Simulation summary

Formula; Symmetry; Theory; Result
CeAu2In4; Pnma, orthorhombic; r²SCAN; "nearest neighbours (Au–In) 2.80 Å; nearest neighbours (Ce–In) 3.30 Å"
Ba2ScInS5; Cmc21, orthorhombic; r2SCAN+rVV10; "nearest neighbours (In–S) 2.40 Å; nearest neighbours (Sc–S) 2.46 Å; nearest neighbours (Ba–S) 3.11 Å"
Rb2HgPo; Fm-3m, cubic; r2SCAN+rVV10; "nearest neighbours (Rb–Hg) 3.74 Å; nearest neighbours (Rb–Po) 3.74 Å"
Nb2Mo2AlC3; P63/mmc; r²SCAN; "nearest neighbours (Mo–C) 2.08 Å; nearest neighbours (Nb–C) 2.22 Å; nearest neighbours (Mo–Al) 2.85 Å"